crystal  space group  case  method  strain perpendicular to the (001) plane [%]
ordered In0.25Ga0.25Al0.5N  P-42m, no. 111  -1% biaxial strain in the (001) plane  DFT (r2SCAN)  1.125
Pb4GeS5  I4, no. 79  -1.6% biaxial strain in the (001) plane  DFT (r2SCAN)  0.555